r2SCAN predicts that Sc6AgGa2 [P42/mnm] has an average volume per atom of 21.1 Å³/atom. r2SCAN gives Li2SrZrO4 [I-42m] a calculated VBM–CBM gap of 5.13 eV.